DFT results

1. CoO₃Rb₂ (Cmce): r2SCAN+U shifted to the HSE06 gap refractive index along the a axis at 589 nm 1.99, refractive index n_b at 589 nm 2.01, refractive index n_c at 589 nm 2.04
2. Bi₂O₅P (C2/c): r2SCAN shifted to the HSE06 gap refractive index n_b at 589 nm 2.07, refractive index (589 nm, 24° from c) 2.18, refractive index at 589 nm in a direction 50° from the a axis 2.88
3. Rb2CeAcS4 (P2/m): r2SCAN+rVV10 shifted to the HSE06 gap refractive index n for 589 nm light polarised normal to (001) 1.94, refractive index n_b at 589 nm 2.03, refractive index along the a axis at 589 nm 2.03
4. Sb₂SeTe₂ (R3m): r2SCAN+rVV10 shifted to the HSE06 gap ordinary refractive index at 589 nm 5.31, refractive index n_c at 589 nm 7.10
5. CoH₅K₂ (P4/mmm): r2SCAN shifted to the HSE06 gap ordinary refractive index at 589 nm 1.70, refractive index n_c at 589 nm 1.76
6. Nb₃O₁₀Sr₂Tl (P4/mmm): r2SCAN shifted to the HSE06 gap ordinary refractive index at 589 nm 2.16, refractive index n_c at 589 nm 2.20
7. Co2O3 (R-3c): r2SCAN+U shifted to the HSE06 gap ordinary refractive index at 589 nm 2.78, refractive index n_c at 589 nm 2.87
8. NpTe₆Tl₃Y₂ (C2/m): r2SCAN+rVV10 shifted to the HSE06 gap n(589 nm) nearly ⊥ ab 3.33, refractive index n_b at 589 nm 3.91, refractive index at 589 nm in a direction 4° from the a axis 3.95
9. Rb3RuF6 (P-1): r2SCAN shifted to the HSE06 gap n (λ = 589 nm, E at 39° to b) 1.50, refractive index at 589 nm in a direction 5° from the a axis 1.50, refractive index (589 nm, 50° from c) 1.51
10. Ba₅Bi₂Ge (Pnma): r2SCAN+rVV10 shifted to the HSE06 gap refractive index along the a axis at 589 nm 3.79, refractive index n_b at 589 nm 3.15, refractive index n_c at 589 nm 3.10
11. GaInS₅Sn₂ (Cmc2₁): r2SCAN+rVV10 shifted to the HSE06 gap refractive index along the a axis at 589 nm 3.67, refractive index n_b at 589 nm 3.31, refractive index n_c at 589 nm 4.05
12. Ra2LaMoO6 (C2/m): r2SCAN+U shifted to the HSE06 gap n (λ = 589 nm, E at 4° to b) 2.27, refractive index (589 nm, 11° from c) 2.27, refractive index at 589 nm nearly normal to the bc plane 2.30
13. Br₈Tl₂V₃ (C2/m): r2SCAN+U+rVV10 shifted to the HSE06 gap refractive index n_b at 589 nm 2.00, refractive index n_c at 589 nm 2.01, index of refraction for 589 nm light polarized perpendicular to the bc-plane 2.08
14. BaMgSe₄Sr₂ (Cmcm): r2SCAN+rVV10 shifted to the HSE06 gap refractive index along the a axis at 589 nm 2.30, refractive index n_b at 589 nm 2.30, refractive index n_c at 589 nm 2.29
15. DyO₈P₂Tb (I-4m2): r2SCAN shifted to the HSE06 gap ordinary refractive index at 589 nm 1.72, refractive index n_c at 589 nm 1.80
16. tantalum pentoxide (C2/m): r2SCAN shifted to the HSE06 gap refractive index (589 nm, 16° from c) 1.83, refractive index n_b at 589 nm 1.88, refractive index at 589 nm in a direction 24° from the a axis 1.98; vs expt.: Ta2O5 (phase not stated): refractive index = 2.24 (single crystal, at 514.5 nm)
17. CsTlZnCl4 (P21/m): r2SCAN+rVV10 shifted to the HSE06 gap refractive index n_b at 589 nm 1.83, refractive index (589 nm, 10° from c) 1.86, refractive index at 589 nm in a direction 26° from the a axis 1.87
18. monoclinic barium carbonate: r2SCAN shifted to the HSE06 gap refractive index (589 nm, 21° from c) 1.54, refractive index n_b at 589 nm 1.70, refractive index at 589 nm in a direction 40° from the a axis 1.71; vs expt.: BaCO3 (Pnma): refractive index = 1.6 (pigment)
19. C₅H₁₂N₂O (C2/c): r2SCAN+rVV10 shifted to the HSE06 gap refractive index (589 nm, 47° from c) 1.53, refractive index n_b at 589 nm 1.66, refractive index at 589 nm in a direction 41° from the a axis 1.68
20. Ag₂Cl₈NaSb (P-1): r2SCAN+rVV10 shifted to the HSE06 gap refractive index at 589 nm in a direction 46° from the a axis 1.70, refractive index (589 nm, 19° from c) 2.34, n (λ = 589 nm, E at 42° to b) 2.75
21. La₃S₆Sb (Cmc2₁): r2SCAN+rVV10 shifted to the HSE06 gap refractive index along the a axis at 589 nm 2.80, refractive index n_b at 589 nm 3.22, refractive index n_c at 589 nm 3.16
22. Br₇Cs₂Hg₂Rb (I4/mmm): r2SCAN+rVV10 shifted to the HSE06 gap ordinary refractive index at 589 nm 2.21, refractive index n_c at 589 nm 2.32
23. AlLa₃O₆ (Cmc2₁): r2SCAN shifted to the HSE06 gap refractive index along the a axis at 589 nm 1.95, refractive index n_b at 589 nm 1.93, refractive index n_c at 589 nm 1.94
24. AuCl₂IK₄ (P2/m): r2SCAN+rVV10 shifted to the HSE06 gap refractive index n for 589 nm light polarised normal to (001) 1.84, refractive index along the a axis at 589 nm 1.86, refractive index n_b at 589 nm 1.88
25. BrClO₂Tl₂ (Pmm2): r2SCAN+rVV10 shifted to the HSE06 gap refractive index along the a axis at 589 nm 2.51, refractive index n_b at 589 nm 2.43, refractive index n_c at 589 nm 2.48
26. Al₂BaTe₄ (I4/m): r2SCAN+rVV10 shifted to the HSE06 gap ordinary refractive index at 589 nm 2.79, refractive index n_c at 589 nm 2.96
27. B₂F₈Pd (C2/m): r2SCAN+rVV10 shifted to the HSE06 gap refractive index n_b at 589 nm 1.43, refractive index at 589 nm in a direction 47° from the a axis 1.48, refractive index (589 nm, 32° from c) 1.56
28. AsKLi₂O₄ (I-42m): r2SCAN shifted to the HSE06 gap ordinary refractive index at 589 nm 1.65, refractive index n_c at 589 nm 1.66
29. Cd₂Cs₆O₅ (Cm): r2SCAN+rVV10 shifted to the HSE06 gap refractive index (589 nm, 42° from c) 1.89, refractive index n_b at 589 nm 2.01, refractive index at 589 nm in a direction 42° from the a axis 2.04
30. Cs3CePm3S8 (R-3m): r2SCAN+rVV10 shifted to the HSE06 gap ordinary refractive index at 589 nm 2.35, refractive index n_c at 589 nm 2.14
31. Ag2In2TeSe3 (C2): r2SCAN+rVV10 shifted to the HSE06 gap refractive index at 589 nm nearly normal to the bc plane 3.00, refractive index n_b at 589 nm 3.07, refractive index (589 nm, 6° from c) 3.09
32. CrF₅Hg (C2/c): r2SCAN+U shifted to the HSE06 gap refractive index (589 nm, 7° from c) 1.61, refractive index n_b at 589 nm 1.63, refractive index at 589 nm nearly normal to the bc plane 1.68